RaSc2O4 (C2/c) by r²SCAN => volume per atom 14.4 Å³ per atom
InGaAlSb3 (Imm2, orthorhombic), at 600 K by r2SCAN+rVV10 => 50% quantile of the κ_L-weighted phonon frequency distribution for a 100 nm grain size 49 cm^-1, 90% quantile of the κ_L-weighted phonon frequency distribution for a 100 nm grain size 106 cm^-1
La2Pd3CuAs4 (P-4m2, tetragonal) by r²SCAN => EFG V_zz (La) 0.99 ×10²¹ V/m², (V_xx − V_yy)/V_zz at the La site 0.85, unsigned quadrupole coupling constant (QCC) of La 4.95 MHz, frequency of the uppermost La NQR line 0.978 MHz, EFG V_zz (Cu) 0.54 ×10²¹ V/m², (V_xx − V_yy)/V_zz at the Cu site 0.00
Ca2BN2F (Pnma, orthorhombic) by r²SCAN => magnetic moment per atom 0.00 μ_B/atom
Hf2Se3S3 (Pm, monoclinic) by optB88-vdW => exfoliation energy normalised by in-plane area 22.3 meV/Å^2
Ti7Mo6 (R-3m, rhombohedral), -0.75% biaxial strain in the (0001) plane by EAM (force field) => E_strained − E_unstrained 1.374 meV/atom, average in-plane stress (σ_xx + σ_yy)/2 (tensile > 0) -1.668 GPa
CoRh2Pt6 (Fmmm) by r²SCAN => calculated E_g 0.00 eV
TaMoIrPt (Pmmm) by r²SCAN => Ta 5d orbital occupancy per atom 3.9, mean energy of the filled tantalum 5d states measured from the Fermi level -3.06 eV, Mo 4d orbital occupancy per atom 5.3, mean energy of the filled molybdenum 4d states measured from the Fermi level -2.70 eV, Ir 5d orbital occupancy per atom 7.9, mean energy of the filled iridium 5d states measured from the Fermi level -3.44 eV
Be2Ge2As3P (C2, monoclinic), Al dopant on a Be site, in the growth that favours it most by r2SCAN with HSE06 band edges => E_form at the VBM (q = +1) -0.05 eV, E_form at the VBM (q = 0) 1.25 eV
MgIn2S4 (Fd-3m) by r²SCAN => mean Mg Bader volume 6.7 Å^3, mean In Bader volume 14.9 Å^3, mean S Bader volume 30.3 Å^3
LiBa4CuC2O10 (I-42m) by r²SCAN => lowest ω_opt(Γ) (< 0 if imaginary) 61.68 cm^-1
RuAl5 (I4/mcm, tetragonal) by r²SCAN => reflectance dip wavelength 420 nm, R at the reflectance dip 47 %